Simulation summary

| compound | space group | case | method | result |
|---|---|---|---|---|
| trigonal GeSiO4 | No. 152 | (01-12) surface, O termination above O | r2SCAN | vertical relaxation of surface oxygen (negative towards the centre of the slab) -0.95 Å |
| tetragonal BaRu2P2 | No. 139 | (001) surface, a half-occupied layer of Ba termination above P | r2SCAN | vertical relaxation of surface barium (negative towards the centre of the slab) -0.35 Å |
| cubic Ba3AlO | No. 221 | (110) surface, a half-occupied layer of Ba termination above BaAlO | r2SCAN+rVV10 | vertical relaxation of surface barium (negative towards the centre of the slab) -0.38 Å |
| monoclinic SnSbBS4 | No. 4 | (001) surface, SbS termination above BS | r2SCAN+rVV10 | vertical relaxation of surface antimony (negative towards the centre of the slab) -0.01 Å; vertical relaxation of surface sulfur (negative towards the centre of the slab) 0.02 Å |